First-principles data

skutterudite PrRu₄Sb₁₂
functional: r2SCAN meta-GGA
⟨V$_{Bader}$⟩(Pr): 22.8 Å3
⟨V$_{Bader}$⟩(Ru): 19.4 Å3
⟨V$_{Bader}$⟩(Sb): 25.5 Å3

tetragonal CuI (copper monoiodide) (P4/nmm)
functional: r2SCAN+rVV10
⟨V$_{Bader}$⟩(Cu): 14.4 Å3
⟨V$_{Bader}$⟩(I): 37.8 Å3

tetragonal Fe$_{2}$PaVO$_{8}$ (I-4m2)
functional: r2SCAN+U
⟨V$_{Bader}$⟩(Fe): 9.7 Å3
⟨V$_{Bader}$⟩(Pa): 14.8 Å3
⟨V$_{Bader}$⟩(V): 6.7 Å3
⟨V$_{Bader}$⟩(O): 12.9 Å3

HfZnGaAl (Pmmm)
functional: r2SCAN meta-GGA
⟨V$_{Bader}$⟩(Hf): 15.3 Å3
⟨V$_{Bader}$⟩(Zn): 16.3 Å3
⟨V$_{Bader}$⟩(Ga): 18.8 Å3
⟨V$_{Bader}$⟩(Al): 14.3 Å3

monoclinic Rb$_{4}$MgCdSn$_{2}$ (C2/m)
functional: r2SCAN meta-GGA
⟨V$_{Bader}$⟩(Rb): 34.8 Å3
⟨V$_{Bader}$⟩(Mg): 19.9 Å3
⟨V$_{Bader}$⟩(Cd): 44.7 Å3
⟨V$_{Bader}$⟩(Sn): 68.1 Å3

cubic NiPtCuGa (F-43m)
functional: r2SCAN meta-GGA
⟨V$_{Bader}$⟩(Ni): 11.5 Å3
⟨V$_{Bader}$⟩(Pt): 18.4 Å3
⟨V$_{Bader}$⟩(Cu): 10.4 Å3
⟨V$_{Bader}$⟩(Ga): 10.8 Å3

trigonal Cs$_{2}$PuF$_{6}$ (P-3m1)
functional: r2SCAN+U
⟨V$_{Bader}$⟩(Cs): 34.5 Å3
⟨V$_{Bader}$⟩(Pu): 16.3 Å3
⟨V$_{Bader}$⟩(F): 16.9 Å3

trigonal RbCaInCl$_{6}$ (P-31c)
functional: r2SCAN+rVV10
⟨V$_{Bader}$⟩(Rb): 29.0 Å3
⟨V$_{Bader}$⟩(Ca): 13.2 Å3
⟨V$_{Bader}$⟩(In): 13.6 Å3
⟨V$_{Bader}$⟩(Cl): 35.2 Å3

monoclinic BaCa$_{4}$Pd (P2$_{1}$/m)
functional: r2SCAN meta-GGA
⟨V$_{Bader}$⟩(Ba): 48.4 Å3
⟨V$_{Bader}$⟩(Ca): 35.3 Å3
⟨V$_{Bader}$⟩(Pd): 62.1 Å3

orthorhombic MgAg$_{3}$ZnAl (Cmcm)
functional: r2SCAN meta-GGA
⟨V$_{Bader}$⟩(Mg): 5.9 Å3
⟨V$_{Bader}$⟩(Ag): 21.3 Å3
⟨V$_{Bader}$⟩(Zn): 16.1 Å3
⟨V$_{Bader}$⟩(Al): 13.4 Å3

orthorhombic Pr$_{2}$SnS$_{5}$ (Pbam)
functional: r2SCAN meta-GGA
⟨V$_{Bader}$⟩(Pr): 19.0 Å3
⟨V$_{Bader}$⟩(Sn): 15.0 Å3
⟨V$_{Bader}$⟩(S): 25.3 Å3

rhombohedral Ba$_{3}$Rh$_{7}$B$_{2}$ (R-3m)
functional: r2SCAN meta-GGA
⟨V$_{Bader}$⟩(Ba): 21.7 Å3
⟨V$_{Bader}$⟩(Rh): 18.5 Å3
⟨V$_{Bader}$⟩(B): 7.3 Å3